First-principles data

Calculations on 15R-ZnS (space group #160) (-1.5% uniaxial strain along [1-100]) with r²SCAN yield a cell length a of 3.770 angstrom, a c lattice constant of 46.92 angstrom, a ρ_calc of 4.157 g/cc, an average nearest-neighbor distance ⟨dNN⟩ of 2.324 angstrom, a smallest first-neighbour distance of sulfur of 2.323 angstrom and a longest S bond length in the first coordination shell of 2.336 angstrom. Experimentally, unstrained ZnS (15R, R3m) has a = 3.82, c = 46.8 Å (hexagonal axes). Experimentally, unstrained ZnS (phase not stated) has a density of 4.09 g/cm³ (300 K).